Computed values

derived from G0W0 from HSE06 gives AlN (aluminum nitride) [Pm-3n] a G0W0 correction to the HSE06 band gap of 1.18 eV.